TlBiSe4 (P4/nbm) was studied in r2SCAN+rVV10, where its magnetic moment equals 0.00 μB per formula unit.

Ag2NiF4 (Pbam) was studied in r2SCAN+U, where its magnetic moment equals 0.00 μB per formula unit.